First-principles data

compound  symmetry  functional  result  lab value
TlRh(CO3)2  R-3, No. 148  r2SCAN shifted to the HSE06 gap  static refractive index n(0) 2.02; optical dielectric constant 4.10; optical constant n at 589 nm 2.10; zero-frequency electronic birefringence Δn(0) 0.279; optical birefringence at 589 nm 0.325; Abbe number 18  -
SmErIn2Se4  P2/m  r2SCAN+rVV10 shifted to the HSE06 gap  static refractive index n(0) 2.92; optical dielectric constant 8.52; optical constant n at 589 nm 3.37; zero-frequency electronic birefringence Δn(0) 0.170; optical birefringence at 589 nm 0.368; direct absorption onset at α = 1 μm⁻¹ 2.11 eV  -
Ra3Co2H12  P-3m1, No. 164  r2SCAN shifted to the HSE06 gap  static refractive index n(0) 1.90; optical dielectric constant 3.63; optical constant n at 589 nm 1.95; zero-frequency electronic birefringence Δn(0) 0.010; optical birefringence at 589 nm 0.010; Abbe number 31  -
Ba3Bi4  Fdd2, No. 43  r2SCAN shifted to the HSE06 gap+SOC  static refractive index n(0) 4.21; optical dielectric constant 17.8; optical constant n at 589 nm 2.89; zero-frequency electronic birefringence Δn(0) 0.797; optical birefringence at 589 nm 0.207; direct absorption onset at α = 1 μm⁻¹ 0.46 eV  -
C5H6ClCrNO3  Cc, No. 9  r2SCAN+rVV10 shifted to the HSE06 gap  static refractive index n(0) 1.85; optical dielectric constant 3.42; optical constant n at 589 nm 1.91; zero-frequency electronic birefringence Δn(0) 0.238; optical birefringence at 589 nm 0.257; Abbe number 19  -
Cs2CoNbS4  P-1, No. 2  r2SCAN+rVV10 shifted to the HSE06 gap  static refractive index n(0) 2.12; optical dielectric constant 4.51; optical constant n at 589 nm 2.24; zero-frequency electronic birefringence Δn(0) 0.321; optical birefringence at 589 nm 0.419; direct absorption onset at α = 1 μm⁻¹ 2.53 eV  -
Cs2KAlAs2  Ibam, No. 72  r2SCAN+rVV10 shifted to the HSE06 gap  static refractive index n(0) 2.52; optical dielectric constant 6.37; optical constant n at 589 nm 3.05; zero-frequency electronic birefringence Δn(0) 0.087; optical birefringence at 589 nm 0.107; direct absorption onset at α = 1 μm⁻¹ 1.98 eV  -
Tl2LaTbSe4  P2/m, No. 10  r2SCAN+rVV10 shifted to the HSE06 gap  static refractive index n(0) 2.71; optical dielectric constant 7.35; optical constant n at 589 nm 2.97; zero-frequency electronic birefringence Δn(0) 0.050; optical birefringence at 589 nm 0.066; direct absorption onset at α = 1 μm⁻¹ 2.75 eV  -
ZnW2O6  Cc  r2SCAN+U shifted to the HSE06 gap  static refractive index n(0) 2.76; optical dielectric constant 7.60; optical constant n at 589 nm 2.55; zero-frequency electronic birefringence Δn(0) 0.289; optical birefringence at 589 nm 0.763; direct absorption onset at α = 1 μm⁻¹ 0.80 eV  -
RbBiClF3  C2/m, No. 12  r2SCAN shifted to the HSE06 gap  static refractive index n(0) 1.65; optical dielectric constant 2.73; optical constant n at 589 nm 1.68; zero-frequency electronic birefringence Δn(0) 0.063; optical birefringence at 589 nm 0.070; Abbe number 33  -
CaVP4O12  C2/c  r2SCAN+U shifted to the HSE06 gap  static refractive index n(0) 1.60; optical dielectric constant 2.56; optical constant n at 589 nm 1.61; zero-frequency electronic birefringence Δn(0) 0.019; optical birefringence at 589 nm 0.020; Abbe number 69  -
CsCl3  R-3m  r2SCAN+rVV10 shifted to the HSE06 gap  static refractive index n(0) 1.95; optical dielectric constant 3.79; optical constant n at 589 nm 2.04; zero-frequency electronic birefringence Δn(0) 0.889; optical birefringence at 589 nm 1.061; direct absorption onset at α = 1 μm⁻¹ 3.97 eV  -
β-Mg2P2O7  C2/m, No. 12  r2SCAN shifted to the HSE06 gap  static refractive index n(0) 1.61; optical dielectric constant 2.58; optical constant n at 589 nm 1.62; zero-frequency electronic birefringence Δn(0) 0.008; optical birefringence at 589 nm 0.009; Abbe number 90  Mg2P2O7 (monoclinic, P21/c): refractive index = 1.604 (at 589 nm)
Cs2Dy2HfS6  C2/m, No. 12  r2SCAN+rVV10 shifted to the HSE06 gap  static refractive index n(0) 2.21; optical dielectric constant 4.88; optical constant n at 589 nm 2.33; zero-frequency electronic birefringence Δn(0) 0.121; optical birefringence at 589 nm 0.162; Abbe number 13  -
Ba3Al2HfO8  P-3m1, No. 164  r2SCAN shifted to the HSE06 gap  static refractive index n(0) 1.86; optical dielectric constant 3.48; optical constant n at 589 nm 1.89; zero-frequency electronic birefringence Δn(0) 0.039; optical birefringence at 589 nm 0.041; Abbe number 44  -
Na3YU2Te6  C2/m  r2SCAN+rVV10 shifted to the HSE06 gap  static refractive index n(0) 2.75; optical dielectric constant 7.57; optical constant n at 589 nm 2.58; zero-frequency electronic birefringence Δn(0) 0.453; optical birefringence at 589 nm 0.057; direct absorption onset at α = 1 μm⁻¹ 1.26 eV  -
Cs2PdPo2  Immm, No. 71  r2SCAN+rVV10 shifted to the HSE06 gap  static refractive index n(0) 2.80; optical dielectric constant 7.83; optical constant n at 589 nm 3.58; zero-frequency electronic birefringence Δn(0) 1.042; optical birefringence at 589 nm 2.380; direct absorption onset at α = 1 μm⁻¹ 1.75 eV  -
Nd3RuO7  Amm2, No. 38  r2SCAN shifted to the HSE06 gap  static refractive index n(0) 2.27; optical dielectric constant 5.17; optical constant n at 589 nm 2.42; zero-frequency electronic birefringence Δn(0) 0.037; optical birefringence at 589 nm 0.042; direct absorption onset at α = 1 μm⁻¹ 2.68 eV  -
Ba3WO6  R-3  r2SCAN shifted to the HSE06 gap  static refractive index n(0) 1.97; optical dielectric constant 3.87; optical constant n at 589 nm 2.02; zero-frequency electronic birefringence Δn(0) 0.021; optical birefringence at 589 nm 0.022; Abbe number 27  -
NaLi2NpI6  R3  r2SCAN+rVV10 shifted to the HSE06 gap  static refractive index n(0) 1.92; optical dielectric constant 3.70; optical constant n at 589 nm 1.97; zero-frequency electronic birefringence Δn(0) 0.015; optical birefringence at 589 nm 0.021; Abbe number 27  -
YSe2  P21/c, No. 14  r2SCAN shifted to the HSE06 gap  static refractive index n(0) 3.55; optical dielectric constant 12.6; optical constant n at 589 nm 3.98; zero-frequency electronic birefringence Δn(0) 1.209; optical birefringence at 589 nm 1.335; direct absorption onset at α = 1 μm⁻¹ 1.69 eV  -
C4H10Cu2I2N2  C2/c  r2SCAN+rVV10 shifted to the HSE06 gap  static refractive index n(0) 1.89; optical dielectric constant 3.56; optical constant n at 589 nm 1.93; zero-frequency electronic birefringence Δn(0) 0.081; optical birefringence at 589 nm 0.091; Abbe number 28  -
Cu2SO4  Fddd, No. 70  r2SCAN+rVV10 shifted to the HSE06 gap  static refractive index n(0) 1.89; optical dielectric constant 3.57; optical constant n at 589 nm 1.94; zero-frequency electronic birefringence Δn(0) 0.119; optical birefringence at 589 nm 0.152; Abbe number 22  -
Cd2Ti3O8  C2/m  r2SCAN shifted to the HSE06 gap  static refractive index n(0) 2.17; optical dielectric constant 4.71; optical constant n at 589 nm 2.24; zero-frequency electronic birefringence Δn(0) 0.107; optical birefringence at 589 nm 0.120; Abbe number 23  -
InGa2MoO6  C2/c, No. 15  r2SCAN+U shifted to the HSE06 gap  static refractive index n(0) 2.02; optical dielectric constant 4.07; optical constant n at 589 nm 2.09; zero-frequency electronic birefringence Δn(0) 0.080; optical birefringence at 589 nm 0.088; direct absorption onset at α = 1 μm⁻¹ 2.88 eV  -
LiBiNpS4  Imma, No. 74  r2SCAN+rVV10 shifted to the HSE06 gap  static refractive index n(0) 2.55; optical dielectric constant 6.48; optical constant n at 589 nm 2.77; zero-frequency electronic birefringence Δn(0) 0.072; optical birefringence at 589 nm 0.155; direct absorption onset at α = 1 μm⁻¹ 2.22 eV  -
CoGeS  P21, No. 4  r2SCAN shifted to the HSE06 gap  static refractive index n(0) 4.57; optical dielectric constant 20.9; optical constant n at 589 nm 4.65; zero-frequency electronic birefringence Δn(0) 0.220; optical birefringence at 589 nm 0.537; direct absorption onset at α = 1 μm⁻¹ 1.04 eV  -
Cu2Fe2Ge4O13  P21/m  r2SCAN+U shifted to the HSE06 gap  static refractive index n(0) 1.89; optical dielectric constant 3.56; optical constant n at 589 nm 1.93; zero-frequency electronic birefringence Δn(0) 0.107; optical birefringence at 589 nm 0.128; Abbe number 26  -
HgAlIO6  P-31c, No. 163  r2SCAN shifted to the HSE06 gap  static refractive index n(0) 1.98; optical dielectric constant 3.94; optical constant n at 589 nm 2.04; zero-frequency electronic birefringence Δn(0) 0.004; optical birefringence at 589 nm 0.003; direct absorption onset at α = 1 μm⁻¹ 3.53 eV  -
ZnRh2Te4  Fd-3m, No. 227  r2SCAN+rVV10 shifted to the HSE06 gap  static refractive index n(0) 4.00; optical dielectric constant 16.0; optical constant n at 589 nm 4.87; direct absorption onset at α = 1 μm⁻¹ 1.14 eV; calculated absorption onset energy minus bandgap 0.69 eV; direct absorption onset at α = 10 μm⁻¹ 1.36 eV  -
Ba3TeO4Br2  Amm2, No. 38  r2SCAN+rVV10 shifted to the HSE06 gap  static refractive index n(0) 1.90; optical dielectric constant 3.60; optical constant n at 589 nm 1.93; zero-frequency electronic birefringence Δn(0) 0.090; optical birefringence at 589 nm 0.097; Abbe number 34  -
Li2TiVO4  P2/m, No. 10  r2SCAN+U shifted to the HSE06 gap  static refractive index n(0) 2.70; optical dielectric constant 7.27; optical constant n at 589 nm 3.05; zero-frequency electronic birefringence Δn(0) 1.180; optical birefringence at 589 nm 1.709; direct absorption onset at α = 1 μm⁻¹ 1.26 eV  -